First-principles data

compound; symmetry; measured; method; result
Al2GeTe; I-42d; -; r²SCAN and r²SCAN+rVV10; "refractive indices for light polarised (across c) 3.174; refractive indices for light polarised (along c) 3.151"
mercuric oxide; P3_221; "HgO (Pnma): refractive index = 2.5 (293 K); HgO (yellow, Pnma): refractive index = 2.37"; r²SCAN; "refractive indices for light polarised (across c) 2.302; refractive indices for light polarised (along c) 2.559"
AgCuSc2O4; P-6m2; -; r²SCAN; "refractive indices for light polarised (across c) 2.379; refractive indices for light polarised (along c) 2.251"
AgInSiSe4; I-4; -; r²SCAN and r²SCAN+rVV10; "refractive indices for light polarised (across c) 2.670; refractive indices for light polarised (along c) 2.651"
Cu2ZnSiSeS3; Cm; -; r²SCAN; "refractive indices for light polarised (along b) 2.622; refractive indices for light polarised (at θ = 79° from z and φ = 180° from x) 2.651; refractive indices for light polarised (at θ = 11° from z and φ = 0° from x) 2.722"
vanadium molybdenum oxide (V2MoO8); Cmm2; -; r²SCAN; "refractive indices for light polarised (along a) 2.577; refractive indices for light polarised (along b) 2.649; refractive indices for light polarised (along c) 1.972"
Ag3(PF6)F2; C222; -; r²SCAN; "refractive indices for light polarised (along a) 1.583; refractive indices for light polarised (along b) 1.574; refractive indices for light polarised (along c) 1.594"
La3Y5O12; P1; -; r²SCAN; "refractive indices for light polarised (at θ = 88° from z and φ = 60° from x) 1.965; refractive indices for light polarised (at θ = 67° from z and φ = −31° from x) 1.968; refractive indices for light polarised (at θ = 23° from z and φ = 154° from x) 1.969"
SbB3O6; C2; -; r²SCAN; "refractive indices for light polarised (along b) 1.718; refractive indices for light polarised (at θ = 39° from z and φ = 0° from x) 1.769; refractive indices for light polarised (at θ = 51° from z and φ = 180° from x) 1.914"
CaTiSi2O7; C2; -; r²SCAN; "refractive indices for light polarised (at θ = 21° from z and φ = 180° from x) 1.879; refractive indices for light polarised (along b) 1.913; refractive indices for light polarised (at θ = 69° from z and φ = 0° from x) 1.925"
Ag2CdSiSe4; I-42m; -; r²SCAN; "refractive indices for light polarised (across c) 2.680; refractive indices for light polarised (along c) 2.698"
indium(III) selenide; Cc; -; r²SCAN and r²SCAN+rVV10; "refractive indices for light polarised (along b) 2.625; refractive indices for light polarised (at θ = 73° from z and φ = 0° from x) 2.626; refractive indices for light polarised (at θ = 17° from z and φ = 180° from x) 2.691"
ordered GeSe1.5S0.5; Cm; -; r²SCAN; "refractive indices for light polarised (at θ = 14° from z and φ = 180° from x) 2.067; refractive indices for light polarised (at θ = 76° from z and φ = 0° from x) 2.216; refractive indices for light polarised (along b) 2.649"
BiNb3(PO4)6; R3; -; r²SCAN; "refractive indices for light polarised (across c) 1.859; refractive indices for light polarised (along c) 1.823"